Simulation summary

monoclinic Nb6C5
functional: r²SCAN
total spin moment: 0.00 μB per formula unit